Within Boltzmann equation in the hybrid HSE06, with Ga's mass set to 50.9, rhombohedral GaAlO₃ (R-3) (temperature: 300, mass of: Ga, mass: 50.9) is found to have a coherence fraction κ_C/κ_L at 300 K (HSE06 phonon BTE, one element's mass changed) of 2.73 %, a 4ph share of the total scattering rate of heat-carrying phonons at 300 K (HSE06 phonon BTE, mass substitution on one element) of 3.7 %, a phonon mean free path at 50% cumulative lattice thermal conductivity at 300 K (BTE, HSE06, one element's mass changed) of 50.5 nm, a κ_lat(300 K) along the a axis from the BTE with HSE06 force constants and mass substitution on one element of 17.03 W/(m·K), a κ_ph,b (300 K, HSE06 BTE, modified mass for one atomic species) of 17.03 W/(m·K) and a c-axis lattice thermal conductivity κ_l at T = 300 K from Boltzmann transport with the HSE06 hybrid functional and a modified mass for one element of 19.32 W/(m·K).